- Pb2SSe in R-3m: PBE unit-cell volume (hexagonal axes) 342.3 Å³, number of atoms in the cell 12
- AlGaP2 in P-4m2: GFN1-xTB (tight binding) unit-cell volume 87.69 Å³, number of formula units Z 1